First-principles data

Formula & Symmetry & Functional & Remark & Electronic thermal conductivity by Wiedemann Franz at 300 K [W/(m K)] & Bulk over shear modulus & Longitudinal sound speed [km/s] & Transverse sound speed [km/s] & Mean sound speed [km/s] & Debye temperature [K] & Minimum lattice thermal conductivity [W/(m K)] \\
\hline
NbV2Si6 & C222 & DFT (r2SCAN) & metallic, and in good metals electrons carry most of the heat & 17 & 1.20 & 8.78 & 5.52 & 6.08 & 765 & 2.0 \\